DFT results

## Sr2ErTaO6 in P21/c, neutral O vacancy
r²SCAN results
remark: 4f moments left out
net magnetic moment of the vacancy supercell relative to the pristine supercell: 0.00 μB

## LaAl2N3 in Cmc21, neutral N vacancy
GGA-PBEsol results
net magnetic moment of the vacancy supercell relative to the pristine supercell: 0.00 μB

## Ag β-alumina (AgAl11O17), neutral O vacancy
r²SCAN results
net magnetic moment of the vacancy supercell relative to the pristine supercell: 0.00 μB

## Mg2MnFe2H10 in P1, neutral Mn vacancy
r²SCAN results
net magnetic moment of the vacancy supercell relative to the pristine supercell: 3 μB

## Zr4AlC2 in Cmcm, neutral Al vacancy
r²SCAN results
net magnetic moment of the vacancy supercell relative to the pristine supercell: 0.00 μB